{"formula": "MgGe2O5", "sg": "P-1", "case": "vacant oxygen site, 2i position, fractional coordinates 0.12, 0.95, 0.25", "xc": "r2SCAN with HSE06 band edges", "remark": "further charges may be stable", "unpaired electrons (charge +2)": 0.00, "unpaired electrons (charge 0)": 0.00, "unpaired electrons (charge -1)": 1}